{"formula": "monoclinic C2Br4S2", "sg": "P21/c, No. 14", "xc": "r2SCAN+D3(BJ)", "remark": "doubtful", "hole mass (harmonic mean over directions) [m_e]": 3.213}